| Crystal | Symmetry | System | Method | Remark | Surface energy σ [J/m²] |
|---|---|---|---|---|---|
| monoclinic Cd3Cr9AsS15 (001) surface | Pm, No. 6 | - | r²SCAN | - | 0.78 |
| orthorhombic AlHfF7 (110) surface | Pnma, No. 62 | another termination | r²SCAN | - | 0.72 |
| orthorhombic Cd2Zn3O5 (130) surface | Pna21, No. 33 | - | r²SCAN | - | 1.04 |
| BeSiSbP | Cc | (10-1) surface | r²SCAN | may be polar | 1.01 |
| monoclinic Pb2NiTeO6 (001) surface | C2/m, No. 12 | - | r²SCAN | - | 0.68 |
| rhombohedral BS (0001) surface | R3m, No. 160 | - | r²SCAN+rVV10 | - | 0.15 |
| cubic PdNiZnIn (110) surface | F-43m, No. 216 | t_film = 6.5 Å | MACE-MPA-0 (machine-learned potential) | - | 0.91 |
| cubic Hf3TiPt4Sn4 (110) surface | P-43m, No. 215 | - | r²SCAN | - | 2.08 |
| tetragonal ZnSiN2 (110) surface | I-42d, No. 122 | top layer N, then ZnSi | r²SCAN | - | 2.32 |
| triclinic LiBi4Cu3W8O32 (100) surface | P-1, No. 2 | - | r²SCAN | perhaps lowered by a distortion | 0.45 |
| tetragonal RuPt5 (110) surface | P4/mmm, No. 123 | t_film = 7.7 Å | PET-OMAD-S (machine-learned potential) | - | 2.29 |
| trigonal CaIn2Ge2 (11-20) surface | P-3m1, No. 164 | t_film = 8.9 Å | PET-OMat-S (machine-learned potential) | - | 0.56 |
| tetragonal GdRu2P2 (103) surface | I4/mmm, No. 139 | top layer Ru, then P | r²SCAN | - | 1.46 |
| AuCuSn2 | P-3m1 | (10-10) surface, 3.7 Å film | HSEsol | doubtful: it includes the strain energy of another functional's geometry | 0.67 |
| Ru2B | P42/mnm | (210) surface | r²SCAN | - | 1.47 |
| monoclinic Ag4Cu (100) surface | C2/m, No. 12 | t_film = 9.4 Å | GGA-PBEsol | - | 1.26 |
| tetragonal SrPd2InSn (100) surface | P4/nmm, No. 129 | t_film = 9.3 Å | GGA-PBEsol | - | 0.89 |
| orthorhombic Zr3AuS (130) surface | Cmcm, No. 63 | - | r²SCAN | - | 1.20 |
| hexagonal BaZn(CO3)F2 (11-20) surface | P63/m, No. 176 | - | r²SCAN | - | 0.67 |
| cubic Sc6Al2O (111) surface | Fm-3m, No. 225 | - | r²SCAN+rVV10 | - | 1.49 |
| cubic YCu4Au (111) surface | F-43m, No. 216 | - | r²SCAN | - | 1.50 |
| Pb2CdSeTe2 | P3m1 | (11-20) surface, 10.9 Å film | WC | doubtful: it includes the strain energy of another functional's geometry | 0.37 |
| ZrCuGa | P63/mmc | (10-12) surface | r²SCAN | - | 1.55 |
| Li4NpO5 | I4/m | (001) surface | r²SCAN | - | 0.65 |